Simulation summary

Compound & Space group & Functional & Result \\
\hline
sodium cadmium iodide Na$_{2}$CdI$_{4}$ & Cmmm, no. 65 & GGA-PBEsol & volume of the conventional unit cell (Z = 2) 503.6 Å³; volume per atom 35.97 Å³ \\
K-Li-Bi compound KLi$_{2}$Bi & Pmmn, no. 59 & GGA-PBE & unit-cell volume (8 atoms) 237.7 Å³ \\
V5Te8 & C2/m & r2SCAN+rVV10 & cell volume V (Z = 2) 638.6 Å³ \\
Hg2GeO4 & Fddd & r²SCAN & volume of the unit cell (Z = 8) 830.5 Å³ \\
ordered Ge$_{0.75}$Sn$_{0.25}$O$_{2}$ & C2/m, no. 12 & GGA-PBE & unit cell volume 250.4 Å³; number of atoms in the cell 24 \\
ordered Ca$_{2}$SnSe$_{0.5}$S$_{3.5}$ & Pm, no. 6 & GGA-PBEsol & cell volume V 316.5 Å³; number of atoms in the cell 14 \\
sodium carbide NaC$_{6}$ & P6/mmm, no. 191 & r2SCAN+rVV10 & unit cell volume (Z = 1) 72.52 Å³ \\
scandium tantalum niobium carbide Sc$_{3}$TaNb$_{2}$C$_{6}$ & C2/m, no. 12 & PET-MAD-S 1.6 (machine-learned potential) & unit cell volume 284.2 Å³; number of formula units Z 2; volume per atom 11.84 Å³ \\
chalcopyrite zinc germanium arsenide & - & PBEsol+D3(BJ) & unit-cell volume (16 atoms) 348.2 Å³ \\
vanadium tantalum niobium carbide VTaNbC$_{3}$ & P3m1, no. 156 & SevenNet-l3i5 (machine-learned potential) & unit cell volume (Z = 1) 64.06 Å³; volume per atom 10.68 Å³ \\
PbCo$_{2}$Ce$_{2}$GeH$_{2}$ & P4mm, no. 99 & GGA-PBEsol & cell volume 122.9 Å³; number of atoms in the cell 8; volume per atom 15.36 Å³ \\
alpha-manganese(II) sulfate & - & GGA-PBE & cell volume (24 atoms) 302.6 Å³ \\